We ran HSE06 hybrid DFT on CaMgInZn3 [I4/mmm] and found that its Γ-point frequency of the computational cell's topmost phonon branch is 209.2 cm-1.
When VRhPtZn [I-4m2] is calculated with HSE06 hybrid DFT (remark: doubtful), the Γ-point frequency of the computational cell's topmost phonon branch is 270.4 cm-1.
We ran PET-OMAD-S (machine-learned potential) on W2Al2SO7 [Imm2] and found that its Γ-point frequency of the computational cell's topmost phonon branch is 807.0 cm-1.
We ran HSE06 hybrid DFT on In2Ga2PAs3 [Fmm2] and found that its Γ-point frequency of the computational cell's topmost phonon branch is 330.5 cm-1.
When ordered TlI0.5Cl0.5 [Pm] is calculated with optPBE-vdW, the Γ-point frequency of the computational cell's topmost phonon branch is 121.7 cm-1 and the ΔH_mix relative to TlI (Cmcm) and TlCl (Cmcm) is 34.26 meV/atom.
When NaGeH3 [P2_1/m] is calculated with DFT (PBEsol) (remark: doubtful: it relaxed to a cell whose proportions differ from the given one's by over 8%), the Γ-point frequency of the computational cell's topmost phonon branch is 1720 cm-1.
We ran r2SCAN meta-GGA on K6Au2SeS3 [R3] and found that its Γ-point frequency of the computational cell's topmost phonon branch is 342.9 cm-1 and its ΔH_mix relative to K3AuSe2 (R-3c) and K3AuS2 (R-3c) is 1.352 meV/atom.
We ran PET-OMat-S (machine-learned potential) on ordered Ca0.5Sr0.5Au2 [C2/m] and found that its Γ-point frequency of the computational cell's topmost phonon branch is 172.3 cm-1.
We ran DFT (PBEsol) on In3GaAsP3 [Pm] and found that its Γ-point frequency of the computational cell's topmost phonon branch is 343.9 cm-1 and its ΔH_mix relative to In3GaP4 (Pmm2) and In3GaAs4 (Pmm2) is 4.072 meV/atom.
When FrNaSe [P4/nmm] is calculated with r2SCAN meta-GGA, the Γ-point frequency of the computational cell's topmost phonon branch is 197.9 cm-1.
When BaPtO3 [Cmcm] is calculated with DFT (PBEsol), the Γ-point frequency of the computational cell's topmost phonon branch is 573.5 cm-1.
We ran MACE-MPA-0 (machine-learned potential) on Li8O2Br3Cl [Amm2] and found that its Γ-point frequency of the computational cell's topmost phonon branch is 561.5 cm-1 and its ΔH_mix relative to Li4OBr2 (I4/mmm) and Li4OCl2 (I4/mmm) is 1.490 meV/atom.
When CsInCl3 [R-3] is calculated with DFT (PBEsol), the Γ-point frequency of the computational cell's topmost phonon branch is 243.9 cm-1.
When Ba4SbCl5 [Immm] is calculated with r2SCAN meta-GGA, the Γ-point frequency of the computational cell's topmost phonon branch is 179.0 cm-1.
We ran SevenNet-0 (machine-learned potential) on Sc3Ni6ZnIn2 [Immm] and found that its Γ-point frequency of the computational cell's topmost phonon branch is 209.6 cm-1.
We ran r2SCAN meta-GGA on Tl2SBr5Cl [I4mm] and found that its Γ-point frequency of the computational cell's topmost phonon branch is 303.1 cm-1.
When CsAgZnSe2 [I-4m2] is calculated with AM05, the Γ-point frequency of the computational cell's topmost phonon branch is 193.3 cm-1.
When BaSr2In3Sn3H3 [R3] is calculated with HSE06 hybrid DFT, the Γ-point frequency of the computational cell's topmost phonon branch is 1121 cm-1 and the ΔH_mix relative to BaInSnH (P3m1) and SrInSnH (P3m1) is 0.203 meV/atom.
We ran MACE-MPA-0 (machine-learned potential) on SrAgGa3 [Fmm2] and found that its Γ-point frequency of the computational cell's topmost phonon branch is 181.7 cm-1.
When ordered Sr0.5Ca0.5O2 [P2/c] is calculated with HSE06 hybrid DFT, the Γ-point frequency of the computational cell's topmost phonon branch is 953.4 cm-1 and the ΔH_mix relative to SrO2 (C2/c) and CaO2 (C2/c) is 12.75 meV/atom.
We ran r2SCAN meta-GGA on SbAlO3 [R3m] and found that its Γ-point frequency of the computational cell's topmost phonon branch is 768.3 cm-1.
When Fr2K2OCl2 [I4/mmm] is calculated with PET-MAD-S 1.6 (machine-learned potential), the Γ-point frequency of the computational cell's topmost phonon branch is 257.9 cm-1.
When NaAuCo2O4 [C2/m] is calculated with DFT (PBEsol), the Γ-point frequency of the computational cell's topmost phonon branch is 654.5 cm-1.
We ran PET-OMat-S (machine-learned potential) on Ti6CoCuRh4 [I4/mmm] and found that its Γ-point frequency of the computational cell's topmost phonon branch is 256.9 cm-1.